DFT results

cubic Cs2GeF6 (cesium hexafluorogermanate) (Fm-3m, no. 225), (111) surface plane / r2SCAN / surface ionization energy 8.18 eV